Calculated properties

1. Ba₄As₂O in P2₁/m, no. 11: r2SCAN+rVV10 energy above hull (E_hull) 69 meV per atom, cohesive energy (E_coh) 4.29 eV atom⁻¹, density ρ 4.97 g cm⁻³